Calculated properties

[r2SCAN meta-GGA] monoclinic MoNO₂Rb in Cm, #8: volume of the unit cell (10 atoms) = 162.6 Å³
[PBE+U] CrZn3Fe8O16 in C222: volume of the unit cell = 627.2 Å³, number of formula units Z = 2
[Stillinger-Weber (force field)] monoclinic Cd₃S₂Se₂Zn in Pm, #6: volume of the unit cell (8 atoms) = 199.1 Å³
[SevenNet-0 (machine-learned potential)] orthorhombic FePtPdNi intermetallic in Pmmm, #47: volume of the unit cell = 54.20 Å³, number of formula units Z = 1, volume per atom = 13.55 Å³
[DFT (PBEsol)] Sc2MnRh3 in P-3m1: volume of the unit cell (6 atoms) = 91.14 Å³, volume per atom = 15.19 Å³
[SevenNet-0 (machine-learned potential)] Cs2CuGaCl6 in Fm-3m: volume of the unit cell = 1040 Å³, number of formula units Z = 4
[r2SCAN+rVV10] orthorhombic As₂BK₂Li in Immm, #71: volume of the unit cell (12 atoms) = 327.6 Å³, volume per atom = 27.30 Å³
[r2SCAN meta-GGA] cubic Sc₂PtZn intermetallic in Fm3̄m, #225: volume of the unit cell = 287.0 Å³, number of formula units Z = 4
[r2SCAN meta-GGA] cubic niobium germanide NbGe in Fm3̄m, #225: volume of the unit cell (Z = 4) = 144.2 Å³, volume per atom = 18.02 Å³
[AM05] TaNb in Fd-3m: volume of the unit cell = 281.7 Å³, number of atoms in the cell = 16
[HSE06 hybrid DFT] cubic LaB₆ (lanthanum hexaboride) in Pm3̄m, #221: volume of the unit cell = 70.96 Å³, number of atoms in the cell = 7, volume per atom = 10.14 Å³
[r2SCAN+rVV10] monoclinic Sc₄TiVPd₆ intermetallic in C2/m, #12 (remark: doubtful): volume of the unit cell (24 atoms) = 404.9 Å³
[MACE-MPA-0 (machine-learned potential)] tetragonal RuAl₂ intermetallic in I4/mmm, #139: volume of the unit cell = 82.72 Å³, number of atoms in the cell = 6
[r2SCAN meta-GGA] ZrGe7 in Pmma: volume of the unit cell = 332.5 Å³, number of atoms in the cell = 16
[PET-OMat-S (machine-learned potential)] orthorhombic Pt₂IrZn intermetallic in Cmmm, #65: volume of the unit cell (Z = 2) = 118.8 Å³
[HSE06 hybrid DFT] monoclinic Ag₂Au₂SSe in Pm, #6: volume of the unit cell = 155.7 Å³, number of formula units Z = 1
[r2SCAN meta-GGA] tetragonal Ir₂PdGa₃ intermetallic in P4/mmm, #123: volume of the unit cell (Z = 1) = 84.73 Å³
[r2SCAN meta-GGA] V16Cd8C11 in R-3m: volume of the unit cell (hexagonal axes, Z = 3) = 1293 Å³
[TPSS] cubic MgZnSn intermetallic in F4̄3m, #216: volume of the unit cell = 261.2 Å³, number of formula units Z = 4
[r2SCAN meta-GGA] tetragonal Mn₃Pt intermetallic in I4/mmm, #139: volume of the unit cell = 116.9 Å³, number of atoms in the cell = 8, volume per atom = 14.61 Å³
[r2SCAN meta-GGA] monoclinic indium tungsten nitride In₃WN₅ in P2₁, #4: volume of the unit cell (Z = 4) = 592.2 Å³, volume per atom = 16.45 Å³
[r2SCAN+rVV10] γ-trititanium pentoxide: volume of the unit cell (32 atoms) = 339.5 Å³
[GFN1-xTB (tight binding)] Pb6SSe2Te3 in C2: volume of the unit cell (Z = 2) = 658.9 Å³, volume per atom = 27.45 Å³
[r2SCAN meta-GGA] orthorhombic B₁₆MoOs₂Re₂Ti₁₁ in Pmm2, #25: volume of the unit cell (32 atoms) = 322.9 Å³